Calculated properties

LaNi4Sb12 (Im-3) by r²SCAN -> hull distance 81 meV per atom, atomization energy per atom 3.36 eV/atom, DOS at EF 0.67 per eV per atom, bare Sommerfeld coefficient 26.9 mJ/(mol K²), ρ_calc 7.62 g/cc, energy of formation including the spin-orbit interaction -0.236 eV/atom
Sc2Pt2Al (Immm) by r²SCAN -> hull distance 64 meV per atom, atomization energy per atom 5.80 eV/atom, DOS at EF 0.51 per eV per atom, bare Sommerfeld coefficient 6.05 mJ/(mol K²), ρ_calc 9.24 g/cc, energy of formation including the spin-orbit interaction -1.194 eV/atom